Computed values

Compound; Symmetry; System; Method; Remark; Result; experiment
rhombohedral Al2NiZr; R-3m; -; DFT (r2SCAN); -; states at the Fermi level 0.46 per eV per atom; -
MgAs2O6; P-31m; -; DFT (r2SCAN); -; "strongest infrared line 552 cm-1; strongest infrared line's intensity 2512 km/mol; total infrared intensity 6066 km/mol; highest polar longitudinal frequency 793 cm-1"; -
wurtzite GaN; P63mc; F on N's site next to Zn on Ga's site; hybrid DFT (HSE06); -; "metastable transition level above valence band (0/-1) 2.90 eV; metastable transition level below conduction band (0/-1) 0.29 eV"; -
tetragonal In2KLiSe4; I-4; -; PET-OMat-S (machine-learned potential); doubtful: it relaxed to a cell whose proportions differ from the given one's by over 8%; lowest optical phonon at the zone centre (negative if imaginary) 45.96 cm⁻¹; -
hafnium oxide (HfO2); -; Ru interstitial migration, polar orthorhombic, 2+ charge state; DFT (r2SCAN); this method missed its lab check; migration barrier (along [0 0 1]) 3.60 eV; -
orthorhombic AgCa4Pd3; Pmm2; -; DFT (r2SCAN); -; states at the Fermi level 0.34 per eV per atom; -
rhombohedral CrO24P6Ti3; R3; -; DFT (r2SCAN); -; "electrons per atom (filled shells, Cr 3d) 4.0; band centre from the valence band top (filled shells, Cr 3d) -4.55 eV; electrons per atom (filled shells, Ti 3d) 1.9; band centre from the valence band top (filled shells, Ti 3d) -3.91 eV; electrons per atom (filled shells, P 3p) 1.0; band centre from the valence band top (filled shells, P 3p) -5.13 eV"; -
monoclinic S3V; P21/m; T = 600 K; r²SCAN+rVV10; -; "lattice thermal conductivity 3.7 W/(m K); isotopically pure lattice thermal conductivity 3.7 W/(m K); lattice thermal conductivity in 100 nm grains 2.9 W/(m K); lattice thermal diffusivity 1.6 mm²/s; isochoric heat capacity 2.23 MJ/(m³ K); heat capacity weighted anharmonic linewidth percent of frequency 4.9"; -
monoclinic Al2La4O9; P21/c; O interstitial; r²SCAN with HSE06 band edges; further charges may be stable; zero phonon line (electron capture at charge 0) 3.09 eV; -
Ag3Bi2SnTe6; C2/m; -; r²SCAN+rVV10; -; volume 28.4 Å³/atom; -
triclinic C24H30Cl2N6Pd; P-1; -; r²SCAN+rVV10; -; "nearest neighbours (H–C) 1.08 Å; nearest neighbours (N–C) 1.34 Å; nearest neighbours (C–C) 1.35 Å; nearest neighbours (Pd–C) 2.02 Å; nearest neighbours (Pd–Cl) 2.33 Å"; -
tetragonal KMgP; P4/nmm; electrons as charge carriers; r²SCAN + SOC; -; "highest power factor over relaxation time (with a coefficient of at least 100 microvolt per K, 300 K) 2.0 ×10¹⁰ W/(m K² s); highest power factor over relaxation time (with a coefficient of at least 100 microvolt per K, 600 K) 11 ×10¹⁰ W/(m K² s)"; -
cubic sodium tantalate; -; -; r²SCAN + SOC; -; "valence split off energy 0.019 eV; valence spin splitting 0.00 meV; valence spin splitting coefficient α 0.00 eV Å; conduction split off energy 0.45 eV; conduction spin splitting 0.00 meV"; -
rhombohedral CoF8K3Rb3; R-3m; -; r²SCAN+U shifted to the HSE06 gap; -; "onset of direct absorption at 1 per μm 6.20 eV; theoretical onset above band gap 1.91 eV; onset of direct absorption at 10 per μm 7.36 eV; direct absorption at 589 nm 0.00 per μm; efficiency of an ideal solar cell 0.5 μm thick by direct absorption 0.0 %"; -
orthorhombic AlGa5Mg6; Immm; -; DFT (r2SCAN); -; "nearest neighbours (Mg–Ga) 2.87 Å; nearest neighbours (Ga–Al) 2.90 Å"; -
orthorhombic magnesium silicon nitride; -; -; diffusion Monte Carlo on cohesion (with LDA's fixed nodes); -; cohesive energy by diffusion Monte Carlo 5.347 eV per atom; -
P6422 TaSi2(0001) on P4/nmm LaSF(001); -; -; r²SCAN+rVV10; this method failed a lab check: work of separation; work of separation 1.37 J/m²; -
Ti6AlSn; Pmm2; -; PET-OMAD-S (machine-learned potential); -; bulk modulus 113 GPa; -
cubic IrRuSnZn; F-43m; -; DFT (r2SCAN); -; bulk modulus 217 GPa; -
Al2GeS; I-42d; -; AMSET without the carriers' screening of phonons (r²SCAN's bands fitted to HSE06's, with spin-orbit coupling); -; "mobility of holes at 900 K by AMSET 7 cm²/(V s); peak power factor with holes at 900 K by AMSET 38.1 μW/(cm K²); Seebeck coefficient with 10¹⁹ holes per cm³ at 900 K by AMSET 615 μV/K; peak figure of merit with holes at 900 K for an assumed lattice 1.75; mobility of holes at 900 K by AMSET along the second-best axis 6 cm²/(V s); rate at which polar phonons scatter holes in the pure crystal at 900 K 154.3 per ps"; -
BaY2Ge3O10; P21/m; -; DFT (r2SCAN); without LO-TO splitting; highest zone-center phonon frequency 855 cm-1; -
orthorhombic BaCuO3Sr; Imm2; -; DFT (r2SCAN); -; net magnetic moment 0.00 μB/atom; -
P2-NaCoO2; P63/mmc; -; r²SCAN+U; -; theoretical least direct gap 2.82 eV; -
Tl2Se3; C2/c; holes; r²SCAN + SOC; The undoped crystal's own electrons and holes change the coefficient by 10 μV/K or more up to 10¹⁸ per cm³ at 600 K and up to 10¹⁹ at 900 K, and the second set's often at heavier doping and lower temperature too. Those values, of which some even have their sign reversed, hang on the gap, and on giving electrons and holes the same relaxation time. r2SCAN usually makes a gap too narrow. HSE06 gives these bands a gap of 0.97 eV; "highest power factor over relaxation time (300 K) 15 ×10¹⁰ W/(m K² s); highest power factor over relaxation time (600 K) 38 ×10¹⁰ W/(m K² s); highest power factor over relaxation time (900 K) 52 ×10¹⁰ W/(m K² s)"; -
tetragonal vanadium dioxide (VO2); I4/m; -; r²SCAN+U; -; formation energy -2.40 eV/atom; VO2 (II): formation enthalpy = -721 kJ/mol (298 K)
proustite (silver thioarsenite); -; -; DFT (r2SCAN); -; "electron mass (in the ab plane) 0.49 m_e; electron mass (along c) 0.60 m_e"; -
NbCoRuGa; F-43m; -; DFT (r2SCAN); metallic, and in good metals electrons carry most of the heat; "bulk over shear modulus 2.66; longitudinal sound speed 5.82 km/s; transverse sound speed 2.91 km/s; mean sound speed 3.26 km/s; Debye temperature 403 K; minimum lattice thermal conductivity 1.1 W/(m K)"; -
Li3LuI6; C2; -; r²SCAN+rVV10; -; "mean Bader charge (Li) 0.91 e; mean Bader charge (Lu) 1.93 e; mean Bader charge (I) -0.78 e"; -
glassy AlO (atomic ratio Al:O = 40:60); -; Cl interstitial, arithmetic mean over sites; hybrid DFT (HSE06); "this method missed its lab check; a learned potential made the glass"; "vertical level above valence band (charge +1 to 0) 5.44 eV; vertical level below conduction band (charge +1 to 0) 0.05 eV; vertical level above valence band (charge 0 to -1) 3.40 eV; vertical level below conduction band (charge 0 to -1) 2.07 eV"; -
orthorhombic SSeTeZn3; Imm2; -; DFT (r2SCAN); -; "lowest optical phonon at the zone centre (negative if imaginary) 59.03 cm⁻¹; mean lattice thermal conductivity at 300 K 12.12 W/(m K); mean lattice thermal conductivity at 300 K with a single isotope of each element 12.63 W/(m K)"; -
rhombohedral GeSeSnTe (010); R3m; 10.4 Å thick layer; hybrid DFT (HSE06); -; surface ionization energy 4.69 eV; -
tetragonal zinc gallium selenide (ZnGa2Se4); P-42m; Al atom occupying a Zn lattice site; hybrid DFT (HSE06); -; "transition level above valence band (+1/0) 2.15 eV; transition level below conduction band (+1/0) 0.02 eV"; -